DFT results

HSE06 hybrid DFT gives Ag2ZnMnO4 (P2/m) a sizes of the largest moments within atomic spheres (Mn) of 2.71 μB.
DFT (PBEsol) gives chalcopyrite AgGaTe2 a net moment of 0.00 μB per atom.
DFT (PBEsol) predicts that MgCuP (F-43m) (remark: doubtful) has a static permittivity of 18.4.
r2SCAN with HSE06 band edges gives indium on the platinum site (In_{Pt}) in PtIn6Ge2O9 (Fm-3m) a transition level above valence band (0/-1) of 1.99 eV and a transition level below conduction band (0/-1) of 0.55 eV.